Calculated properties

HSE06+SOC predicts that holes in SrMgH4 [Cmc21] has an absolute Seebeck coefficient S(T = 900 K) at doping level N = 1e+18 cm⁻³ of 658 μV K⁻¹, an absolute Seebeck coefficient S(T = 900 K) at doping level N = 1e+19 cm⁻³ of 460 μV K⁻¹, an absolute Seebeck coefficient S(T = 900 K) at doping level N = 1e+20 cm⁻³ of 273 μV K⁻¹ and an absolute Seebeck coefficient S(T = 900 K) at doping level N = 1e+21 cm⁻³ of 122 μV K⁻¹.
r²SCAN+SOC gives holes in claudetite (As2O3) [P21/c] an absolute Seebeck coefficient S(T = 900 K) at doping level N = 1e+18 cm⁻³ of 815 μV K⁻¹, an absolute Seebeck coefficient S(T = 900 K) at doping level N = 1e+19 cm⁻³ of 617 μV K⁻¹, an absolute Seebeck coefficient S(T = 900 K) at doping level N = 1e+20 cm⁻³ of 419 μV K⁻¹ and an absolute Seebeck coefficient S(T = 900 K) at doping level N = 1e+21 cm⁻³ of 225 μV K⁻¹.
r²SCAN+SOC gives electron carriers in α-calcium zinc phosphate an absolute Seebeck coefficient S(T = 900 K) at doping level N = 1e+18 cm⁻³ of -555 μV K⁻¹, an absolute Seebeck coefficient S(T = 900 K) at doping level N = 1e+19 cm⁻³ of -358 μV K⁻¹ and an absolute Seebeck coefficient S(T = 900 K) at doping level N = 1e+20 cm⁻³ of -173 μV K⁻¹.
HSE06+SOC gives electrons in β-KSiH3 [Pnma] an absolute Seebeck coefficient S(T = 900 K) at doping level N = 1e+18 cm⁻³ of -728 μV K⁻¹, an absolute Seebeck coefficient S(T = 900 K) at doping level N = 1e+19 cm⁻³ of -530 μV K⁻¹, an absolute Seebeck coefficient S(T = 900 K) at doping level N = 1e+20 cm⁻³ of -339 μV K⁻¹ and an absolute Seebeck coefficient S(T = 900 K) at doping level N = 1e+21 cm⁻³ of -174 μV K⁻¹.
r²SCAN+SOC gives p-type carriers in monoclinic Rb3TlO3 [No. 14] (remark: The holes are so heavy that they may hop rather than move in bands, which the calculation assumes) an absolute Seebeck coefficient S(T = 900 K) at doping level N = 1e+18 cm⁻³ of 886 μV K⁻¹, an absolute Seebeck coefficient S(T = 900 K) at doping level N = 1e+19 cm⁻³ of 689 μV K⁻¹, an absolute Seebeck coefficient S(T = 900 K) at doping level N = 1e+20 cm⁻³ of 491 μV K⁻¹ and an absolute Seebeck coefficient S(T = 900 K) at doping level N = 1e+21 cm⁻³ of 293 μV K⁻¹.
r²SCAN+SOC gives electron carriers in D024 ZrPt3 [No. 194] (remark: The undoped crystal's own electrons and holes change the coefficient by 10 μV/K or more up to 10²¹ per cm³ at 300 K, up to 10²¹ at 600 K and up to 10²¹ at 900 K, and the second set's often at heavier doping and lower temperature too. Those values, of which some even have their sign reversed, hang on the overlap, and on giving electrons and holes the same relaxation time. HSE06 gives these bands no gap) an absolute Seebeck coefficient S(T = 900 K) at doping level N = 1e+18 cm⁻³ of 1 μV K⁻¹, an absolute Seebeck coefficient S(T = 900 K) at doping level N = 1e+19 cm⁻³ of 1 μV K⁻¹, an absolute Seebeck coefficient S(T = 900 K) at doping level N = 1e+20 cm⁻³ of 0 μV K⁻¹ and an absolute Seebeck coefficient S(T = 900 K) at doping level N = 1e+21 cm⁻³ of -3 μV K⁻¹.
HSE06+SOC predicts that holes in LaPdScSe3 [P21/m] has an absolute Seebeck coefficient S(T = 900 K) at doping level N = 1e+18 cm⁻³ of -61 μV K⁻¹, an absolute Seebeck coefficient S(T = 900 K) at doping level N = 1e+19 cm⁻³ of -2 μV K⁻¹, an absolute Seebeck coefficient S(T = 900 K) at doping level N = 1e+20 cm⁻³ of 168 μV K⁻¹ and an absolute Seebeck coefficient S(T = 900 K) at doping level N = 1e+21 cm⁻³ of 44 μV K⁻¹.
HSE06+SOC predicts that p-type carriers in chalcopyrite copper aluminum ditelluride has an absolute Seebeck coefficient S(T = 900 K) at doping level N = 1e+18 cm⁻³ of 623 μV K⁻¹, an absolute Seebeck coefficient S(T = 900 K) at doping level N = 1e+19 cm⁻³ of 426 μV K⁻¹, an absolute Seebeck coefficient S(T = 900 K) at doping level N = 1e+20 cm⁻³ of 238 μV K⁻¹ and an absolute Seebeck coefficient S(T = 900 K) at doping level N = 1e+21 cm⁻³ of 98 μV K⁻¹.
HSE06+SOC predicts that p-type carriers in monoclinic Ca2Ge3O8 [No. 12] has an absolute Seebeck coefficient S(T = 900 K) at doping level N = 1e+18 cm⁻³ of 846 μV K⁻¹, an absolute Seebeck coefficient S(T = 900 K) at doping level N = 1e+19 cm⁻³ of 647 μV K⁻¹, an absolute Seebeck coefficient S(T = 900 K) at doping level N = 1e+20 cm⁻³ of 449 μV K⁻¹ and an absolute Seebeck coefficient S(T = 900 K) at doping level N = 1e+21 cm⁻³ of 249 μV K⁻¹.
r²SCAN+SOC gives p-type carriers in monoclinic LaV3O9 [No. 11] (remark: The holes are so heavy that they may hop rather than move in bands, which the calculation assumes) an absolute Seebeck coefficient S(T = 900 K) at doping level N = 1e+18 cm⁻³ of 822 μV K⁻¹, an absolute Seebeck coefficient S(T = 900 K) at doping level N = 1e+19 cm⁻³ of 624 μV K⁻¹, an absolute Seebeck coefficient S(T = 900 K) at doping level N = 1e+20 cm⁻³ of 425 μV K⁻¹ and an absolute Seebeck coefficient S(T = 900 K) at doping level N = 1e+21 cm⁻³ of 225 μV K⁻¹.
HSE06+SOC gives holes in Ba2Si3O8 [P21/c] (remark: The holes are so heavy that they may hop rather than move in bands, which the calculation assumes) an absolute Seebeck coefficient S(T = 900 K) at doping level N = 1e+18 cm⁻³ of 828 μV K⁻¹, an absolute Seebeck coefficient S(T = 900 K) at doping level N = 1e+19 cm⁻³ of 630 μV K⁻¹, an absolute Seebeck coefficient S(T = 900 K) at doping level N = 1e+20 cm⁻³ of 431 μV K⁻¹ and an absolute Seebeck coefficient S(T = 900 K) at doping level N = 1e+21 cm⁻³ of 235 μV K⁻¹.
r²SCAN+SOC gives p-type carriers in half-Heusler TbNiSb [No. 216] (remark: The undoped crystal's own electrons and holes change the coefficient by 10 μV/K or more up to 10¹⁹ per cm³ at 600 K and up to 10²⁰ at 900 K, and the second set's often at heavier doping and lower temperature too. Those values hang on the gap, and on giving electrons and holes the same relaxation time. In the DFT code and without spin-orbit coupling, HSE06 gives these bands a gap of 0.47 eV) an absolute Seebeck coefficient S(T = 900 K) at doping level N = 1e+18 cm⁻³ of 33 μV K⁻¹, an absolute Seebeck coefficient S(T = 900 K) at doping level N = 1e+19 cm⁻³ of 121 μV K⁻¹, an absolute Seebeck coefficient S(T = 900 K) at doping level N = 1e+20 cm⁻³ of 237 μV K⁻¹ and an absolute Seebeck coefficient S(T = 900 K) at doping level N = 1e+21 cm⁻³ of 100 μV K⁻¹.